DFT results

r²SCAN predicts that CaMg3Si4O12 (C2) has a field gradient Vzz (Ca) of 4.63 ×10²¹ V/m², a field gradient's asymmetry (Ca) of 0.89, a quadrupole coupling size (Ca) of 4.57 MHz and a highest NQR line (Ca) of 0.896 MHz. r²SCAN predicts that VWIr6 (P-6m2) has a field gradient Vzz (V) of -1.61 ×10²¹ V/m², a field gradient's asymmetry (V) of 0.00, a quadrupole coupling size (V) of 2.02 MHz, a highest NQR line (V) of 0.433 MHz, a field gradient Vzz (W) of -6.98 ×10²¹ V/m² and a field gradient's asymmetry (W) of 0.00. r²SCAN+rVV10 gives Ta3MoSeS7 (R3m) a field gradient Vzz (Mo) of -7.71 ×10²¹ V/m², a field gradient's asymmetry (Mo) of 0.00, a quadrupole coupling size (Mo) of 4.10 MHz, a highest NQR line (Mo) of 1.23 MHz, a field gradient Vzz (Se) of -11.6 ×10²¹ V/m² and a field gradient's asymmetry (Se) of 0.00. r²SCAN+U gives Ni3V2O8 (nickel orthovanadate) (Cmce) a field gradient Vzz (V) of -2.06 ×10²¹ V/m², a field gradient's asymmetry (V) of 0.66, a quadrupole coupling size (V) of 2.58 MHz and a highest NQR line (V) of 0.528 MHz. r²SCAN+rVV10 predicts that ordered Hf0.75Zr0.25Bi (Pmmn) has a field gradient Vzz (Zr) of 6.91 ×10²¹ V/m², a field gradient's asymmetry (Zr) of 0.06, a quadrupole coupling size (Zr) of 29.4 MHz and a highest NQR line (Zr) of 8.82 MHz. r²SCAN+rVV10 predicts that BaCaSnBr6 (P42nm) has a field gradient Vzz (Ba) of 3.89 ×10²¹ V/m², a field gradient's asymmetry (Ba) of 0.33, a quadrupole coupling size (Ba) of 22.2 MHz, a highest NQR line (Ba) of 11.3 MHz, a field gradient Vzz (Ca) of -0.65 ×10²¹ V/m² and a field gradient's asymmetry (Ca) of 0.21. r²SCAN+rVV10 gives La6Ge2SiTe3 (C2/m) a field gradient Vzz (Ge) of 1.05 ×10²¹ V/m², a field gradient's asymmetry (Ge) of 0.10, a quadrupole coupling size (Ge) of 4.99 MHz, a highest NQR line (Ge) of 0.831 MHz, a field gradient Vzz (Si) of 0.42 ×10²¹ V/m² and a field gradient's asymmetry (Si) of 0.23. r²SCAN gives HfNiCu (Cmmm) a field gradient Vzz (Ni) of -4.58 ×10²¹ V/m², a field gradient's asymmetry (Ni) of 0.41, a quadrupole coupling size (Ni) of 18.0 MHz, a highest NQR line (Ni) of 9.23 MHz, a field gradient Vzz (Cu) of -0.80 ×10²¹ V/m² and a field gradient's asymmetry (Cu) of 0.14. r²SCAN+rVV10 predicts that RbAgSe (P6_3/mmc) has a field gradient Vzz (Rb) of -2.47 ×10²¹ V/m², a field gradient's asymmetry (Rb) of 0.00, a quadrupole coupling size (Rb) of 7.96 MHz, a highest NQR line (Rb) of 3.98 MHz, a field gradient Vzz (Ag) of 19.8 ×10²¹ V/m² and a field gradient's asymmetry (Ag) of 0.00. r²SCAN+rVV10 predicts that TlAuHfTe3 (P2_1/m) has a field gradient Vzz (Tl) of 7.03 ×10²¹ V/m², a field gradient Vzz (Hf) of -10.3 ×10²¹ V/m², a quadrupole coupling size (Hf) of 835 MHz and a highest NQR line (Hf) of 179 MHz. r²SCAN gives Fe2MnGa (I4/mmm) a field gradient Vzz (Ga) of 0.42 ×10²¹ V/m², a field gradient's asymmetry (Ga) of 0.00, a quadrupole coupling size (Ga) of 1.74 MHz and a highest NQR line (Ga) of 0.870 MHz. r²SCAN+U gives NiCoGeO4 (Imma) a field gradient Vzz (Ni) of -0.47 ×10²¹ V/m², a field gradient's asymmetry (Ni) of 0.27, a quadrupole coupling size (Ni) of 1.83 MHz, a highest NQR line (Ni) of 0.925 MHz, a field gradient Vzz (Co) of 11.3 ×10²¹ V/m² and a field gradient's asymmetry (Co) of 0.19. r²SCAN predicts that CaHfCu4Al2 (P-6m2) has a field gradient Vzz (Ca) of -0.54 ×10²¹ V/m², a field gradient's asymmetry (Ca) of 0.00, a quadrupole coupling size (Ca) of 0.536 MHz, a highest NQR line (Ca) of 0.115 MHz, a field gradient Vzz (Hf) of -12.5 ×10²¹ V/m² and a field gradient's asymmetry (Hf) of 0.00. r²SCAN gives Ag4AuGa (Amm2) a field gradient Vzz (Ga) of 2.15 ×10²¹ V/m², a field gradient's asymmetry (Ga) of 0.25, a quadrupole coupling size (Ga) of 8.88 MHz and a highest NQR line (Ga) of 4.49 MHz. r²SCAN gives YCoAl (P-62m) a field gradient Vzz (Y) of 2.71 ×10²¹ V/m², a field gradient's asymmetry (Y) of 0.58, a field gradient Vzz (Al) of 0.94 ×10²¹ V/m², a field gradient's asymmetry (Al) of 0.05, a quadrupole coupling size (Al) of 3.33 MHz and a highest NQR line (Al) of 0.997 MHz. r²SCAN+U predicts that Cs2UTeI5 (I4mm) has a field gradient Vzz (Cs) of -1.55 ×10²¹ V/m², a field gradient's asymmetry (Cs) of 0.08, a quadrupole coupling size (Cs) of 0.129 MHz, a highest NQR line (Cs) of 0.028 MHz, a field gradient Vzz (Te) of 4.14 ×10²¹ V/m² and a field gradient's asymmetry (Te) of 0.00. r²SCAN+U+rVV10 predicts that AlCrCl6 (C2) has a field gradient Vzz (Al) of 0.071 ×10²¹ V/m², a field gradient's asymmetry (Al) of 0.11, a quadrupole coupling size (Al) of 0.253 MHz, a highest NQR line (Al) of 0.076 MHz, a field gradient Vzz (Cr) of 0.25 ×10²¹ V/m² and a field gradient's asymmetry (Cr) of 0.07. r²SCAN+rVV10 predicts that K2Sc2ZrTe6 (C2/m) has a field gradient Vzz (K) of -1.12 ×10²¹ V/m², a field gradient's asymmetry (K) of 0.03, a quadrupole coupling size (K) of 1.63 MHz, a highest NQR line (K) of 0.815 MHz, a field gradient Vzz (Sc) of -0.76 ×10²¹ V/m² and a field gradient's asymmetry (Sc) of 0.14. r²SCAN predicts that NaPtPb2 (Cmcm) has a field gradient Vzz (Na) of -0.99 ×10²¹ V/m², a field gradient's asymmetry (Na) of 0.71, a quadrupole coupling size (Na) of 2.49 MHz, a highest NQR line (Na) of 1.34 MHz, a field gradient Vzz (Pb) of 18.9 ×10²¹ V/m² and a field gradient's asymmetry (Pb) of 0.34. r²SCAN gives Li4P2O7 (lithium pyrophosphate) (C2/c) a field gradient Vzz (P) of 5.97 ×10²¹ V/m² and a field gradient's asymmetry (P) of 0.21. r²SCAN+U+rVV10 gives NaBiMnCl6 (P-31c) a field gradient Vzz (Cl) of -8.80 ×10²¹ V/m², a field gradient's asymmetry (Cl) of 0.65, a quadrupole coupling size (Cl) of 17.4 MHz and a highest NQR line (Cl) of 9.28 MHz. r²SCAN predicts that Ta2NbWB4 (Amm2) has a field gradient Vzz (Ta) of 4.11 ×10²¹ V/m², a field gradient's asymmetry (Ta) of 0.62, a quadrupole coupling size (Ta) of 315 MHz, a highest NQR line (Ta) of 64.8 MHz, a field gradient Vzz (Nb) of -2.82 ×10²¹ V/m² and a field gradient's asymmetry (Nb) of 0.59. r²SCAN predicts that PrCr2B6 (Immm) has a field gradient Vzz (Cr) of 3.52 ×10²¹ V/m², a field gradient's asymmetry (Cr) of 0.47, a quadrupole coupling size (Cr) of 12.8 MHz and a highest NQR line (Cr) of 6.62 MHz. r²SCAN+rVV10 predicts that Ac2GeTe (R-3m) has a field gradient Vzz (Te) of -1.01 ×10²¹ V/m² and a field gradient's asymmetry (Te) of 0.00.